First-principles data

| compound | symmetry | case | method | result |
|---|---|---|---|---|
| Nb2Ru5CuB2 | P4/mbm | - | r2SCAN | Ru–B nearest-neighbor distance 2.16 angstrom; Nb–B nearest-neighbor distance 2.56 angstrom; Ru–Cu nearest-neighbor distance 2.56 angstrom |
| Ti₄ZnAlC₂ | P6̄m2, #187 | - | r2SCAN | occupation n_2p per C atom 3.4; occupied C 2p band centre relative to EF -3.37 eV |
| Cd₂BeTe₃ | P2₁/c, #14 | - | HSE06 | valence-band Nv*K* at the HSE06 level 1.0; HSE06 hole effective mass along the lightest direction 0.46 m₀; maximum effective mass of holes over all directions with the HSE06 hybrid functional 0.85 m₀; minimum vertical separation between the two highest valence bands near the VBM (HSE06) 0.02 eV; assured Nv*K* for holes (HSE06) 1.0; assured hole DOS mass mdh calculated with the HSE06 hybrid functional 0.64 m₀ |
| MnTi₂O₅ | C2/c, #15 | for T = 300 K | r²SCAN+U | median mean free path of heat-carrying phonons 28 nm; thermal-conductivity-weighted median phonon group velocity 3.7 km s⁻¹; median τph (heat carriers) 5.8 ps |